| compound | symmetry | case | functional | remark | result |
|---|---|---|---|---|---|
| F4S3Zn5 | P-4m2, #115 | - | HSE06 | - | calculated bandgap 4.1 eV |
| MoNb2S6 | R-3, #148 | - | r2SCAN+rVV10 | - | ΔH_f -1.1 eV per atom |
| sinoite (disilicon dinitride oxide) | - | complex of a F-for-O substitution and a F-for-O substitution | PBE0 | - | (0/2+) level relative to the valence band maximum 3.69 eV; (2−/0) level relative to the valence band maximum 4.87 eV |
| Cs2ReF6 | P-3m1 | - | r2SCAN | - | ΔH_f -2.8 eV per atom |
| 4H-SiC | P63mc | interstitial Ti, in the growth that favours it most | r2SCAN with HSE06 band edges | - | defect formation energy E^f for a mid-gap Fermi level 7.36 eV |
| Zr3O3N2 | Cmc21 | - | r2SCAN | - | peak center of the strongest Raman line 623 1/cm; percentage share of the strongest Raman line in the spectrum's area 18; absolute Raman scattering efficiency of the strongest line 370 ×10⁻⁹ per cm per sr; Raman efficiency summed over all modes 2000 ×10⁻⁹ per cm per sr; average electronic permittivity ε_el 5.44 |
| AgLaPd | Pnma, #62 | - | r2SCAN | - | optical dielectric constant (real part, 633 nm) -0.28; ε_2 at 633 nm 13 |
| AuZn2 | Pnma | - | r2SCAN | - | D(E_F) with spin-orbit interaction 0.25 per eV per atom |
| Li2BaSiO4 | I-42m | +1% biaxial strain in the (100) plane | PBEsol | - | median optical transition energy 10.31 eV; elastic strain energy 0.808 meV/atom; direction-averaged in-plane stress σ_ip (positive for tension) 1.294 GPa |
| BBiNi2O10P2 | P21/m, #11 | - | r2SCAN+U | without LO-TO splitting | highest Γ-point phonon frequency 1176 1/cm |
| CrSe4Zr | P2/m, #10 | - | r2SCAN+rVV10 | - | ΔH_f -1.1 eV per atom |
| Hf2Ni4Sb4Zr | I-42m, #121 | - | PBEsol+U | - | calculated max. energy gap near E_F 0.257 eV; calculated highest occupied to lowest unoccupied eigenvalue gap 0.257 eV |